orthorhombic La3ScSe4 (Cmmm, orthorhombic) by r2SCAN+rVV10 → absorption of a small sphere in water (400 to 700 nm) 33 μm²/μm³, absorption of a small sphere in water (700 to 1350 nm) 17 μm²/μm³
SrCaGaSi (Amm2) by r²SCAN → volume 27 Å³/atom
La5Ni2Ge (I4/mcm) by r²SCAN → field gradient Vzz (Ni) -4.71 ×10²¹ V/m², field gradient's asymmetry (Ni) 0.01, quadrupole coupling size (Ni) 18.4 MHz, highest NQR line (Ni) 9.22 MHz, field gradient Vzz (Ge) -3.24 ×10²¹ V/m², field gradient's asymmetry (Ge) 0.00
trigonal BiPO4 (0001)/rhombohedral Sb2TeSe2 (0001) by r2SCAN+rVV10 with HSE06 band edges → valence offset (film less substrate) -2.54 eV
Rh3In2Se2 (R-3m) by r²SCAN → permittivity at 633 nm (ε1) 0.42, permittivity at 633 nm (ε2) 14
trigonal GaAl2As3 (P3m1, trigonal), +3.6% biaxial (0001) strain at constant perpendicular cell length by PET-OMat-S+D3(BJ) (machine-learned potential) → energy relative to the unstrained cell 30.33 meV/atom, mean in-plane stress, positive in tension 5.449 GPa
Ba2Sn (Fm-3m) by HSE → computed least direct gap 0.53 eV, computed band gap with spin-orbit coupling 0.48 eV, computed least direct gap with spin-orbit coupling 0.48 eV
Mg2Al (P63/mmc) by the RPA on the bulk modulus (on r2SCAN's orbitals) → bulk modulus by the RPA 48.5 GPa
tetragonal Hg4BeSe5 (I-4, tetragonal), lithium on the beryllium site (LiBe) by HSE (remark: further charges may be stable) → transition level above valence band (+1/-1) 0.06 eV, transition level below conduction band (+1/-1) 0.56 eV
monoclinic Na3Ho2SbSe6 (C2/m, monoclinic) by r2SCAN+rVV10 → hole mass (at 2° from a) 0.64 m_e, hole mass (along b) 1.2 m_e, hole mass (at 2° from the normal to the ab plane) 2.8 m_e
monoclinic BiSnBS4 (P21, monoclinic) by r2SCAN+rVV10 shifted to the HSE06 gap → refractive index at 589 nm (nearly perpendicular to the ab plane) 2.99, refractive index at 589 nm (at 10° from a) 3.09, refractive index at 589 nm (along b) 3.39
triclinic C6H2N2S2 (P-1, triclinic) by r2SCAN+rVV10 → bulk modulus 15 GPa
monoclinic Zn2Si2As3P (C2, monoclinic) by r2SCAN shifted to the HSE06 gap → refractive index at long wavelengths 3.17, electronic permittivity 10.0, refractive index at 589 nm 3.60, birefringence at long wavelengths 0.020, birefringence at 589 nm 0.062, onset of direct absorption at 1 per μm 2.53 eV
cubic potassium zinc fluoride, 5 GPa by HSE06+BSE → binding energy of the lowest direct exciton 1.409 eV, energy of the lowest bright exciton 7.383 eV, refractive index at 589 nm with excitons 1.560 [lab value: KZnF3 (Pm-3m) at ambient pressure: refractive index = 1.53 (at 589 nm)]
C49 titanium disilicide (Cmcm, orthorhombic), (021) surface plane by r²SCAN → work function 4.8 eV [lab value: TiSi2 (Fddd): work function = 4.1 eV]
La7Pt2Te2 (Imm2) by r²SCAN → states at the Fermi level 0.86 per eV per atom